First-principles data

formula	space group	case	functional	surface energy [J/m²]
Al<sub>2</sub>CO	I-42d	(110)-oriented surface	DFT-r2SCAN	2.05